We ran SCAN on BaLaIr₂Si₆ (P4mm) and found that its formation enthalpy is -0.76 eV/atom.
We ran r²SCAN on Mg2Pd8Al (C2/m) and found that its real dielectric function ε1(633 nm) is -7.4 and its ε″(633 nm) is 19.
When Be on Ga's site next to interstitial H in CuAu-I ordered InGaAs2 (P-4m2) (an ordered alloy) is calculated with r²SCAN, the association energy for Be_Ga[-1] + Hᵢ[+1] -> (Be_Ga–Hᵢ)[0] (isolated defects minus complex) is 0.62 eV.
We ran r²SCAN on a (101̄1)-oriented surface of ZrFe₆Ge₄ (R3̄m) (half a plane of Zr termination above Fe) and found that its atom-projected moment m of the Fe atoms closest to the surface is 2.92 Bohr magnetons.
When CoHfF6 (C2/m) is calculated with r2SCAN+U+rVV10, the CBM effective mass is 24.00 mₑ.
We ran r²SCAN on Rb2NpO5 (P4/mmm) and found that its formation enthalpy is -2.22 eV/atom.
When In4HgSeTe2 (P2/m) is calculated with r²SCAN, the average distance between Te and its 6 nearest neighbours is 3.133 angstrom.
When indium(III) selenide (In₂Se₃) (Imm2) is calculated with r2SCAN+rVV10 shifted to the HSE06 gap, the refractive index n along [100] at λ = 589 nm is 2.71, the refractive index for 589 nm light polarised parallel to the b-axis is 3.00 and the c-axis refractive index at 589 nm is 3.07.
We ran r2SCAN+rVV10 shifted to the HSE06 gap on Rb₂(OH)Br (P2₁/m) and found that its refractive index in the long-wavelength limit is 1.58, its electronic part of the relative permittivity (εel) is 2.50, its optical constant n at 589 nm is 1.60, its double refraction at long wavelengths is 0.007, its 589 nm birefringence is 0.007 and its reciprocal dispersive power is 45.
When conduction-band electrons in BaPdO₃ (P6₃mc) is calculated with HSE06 with spin–orbit coupling, the (S²σ/τ)_max at room temperature is 19 ×10¹⁰ W/(m K² s), the (S²σ/τ)_max at T = 600 K is 30 ×10¹⁰ W/(m K² s) and the (S²σ/τ)_max at T = 900 K is 34 ×10¹⁰ W/(m K² s).
We ran r²SCAN on D022 tantalum trialuminide (I4/mmm) and found that its ∂Pa/∂T at constant strain at room temperature is 3.4 MPa/K, its b-axis thermal pressure coefficient at room temperature is 3.4 MPa/K and its thermal pressure coefficient along the c axis at room temperature is 4.0 MPa/K.
When Cm6HfO12 (R-3) (at 300 K) is calculated with r²SCAN, the heat-carrier mean free path (median) is 76 nm, the median heat-carrier speed is 2.3 km/s and the median τph (heat carriers) is 28 ps.
When amorphous silicon aluminum oxynitride (Si₀.₇₈Al₀.₂₂O₀.₅₈₂N₀.₈₇₂) is calculated with r²SCAN (remark: a learned potential made the glass), the static dielectric constant ε0 is 7.721.
We ran r2SCAN with HSE06 band edges on potassium/gallium arsenide (110) (remark: this method failed a lab check: a barrier's change between two contacts on one III–V crystal; this method failed a lab check: a barrier's change between two nitrides or other such compounds on Si or Ge) and found that its n-SBH is 0.57 eV and its p-SBH is 0.66 eV.
We ran HISS on germanium carbide (GeC) (P3m1) and found that its CBM effective mass is 0.45 mₑ.
When p-type conduction in Na₂Sb₂(C₂O₄)F₆ (C2/c) is calculated with HSE06 with spin–orbit coupling, the 900 K Seebeck coefficient when doped to 1e+18 carriers per cubic centimeter is 775 μV K⁻¹, the 900 K Seebeck coefficient when doped to 1e+19 carriers per cubic centimeter is 577 μV K⁻¹, the 900 K Seebeck coefficient when doped to 1e+20 carriers per cubic centimeter is 379 μV K⁻¹ and the 900 K Seebeck coefficient when doped to 1e+21 carriers per cubic centimeter is 183 μV K⁻¹.